tetragonal yttrium disilicide by DFT (r2SCAN) -> bulk modulus 92 GPa
C2H8Cl2CuN4 (C2/c) by r2SCAN+rVV10 -> bulk modulus 16 GPa
rhombohedral Nb2Cr3Ga (R-3m) by DFT (r2SCAN) -> bulk modulus 221 GPa
tetragonal PtNiCuAl3 (P4mm) by hybrid DFT (HSE06) -> bulk modulus 160 GPa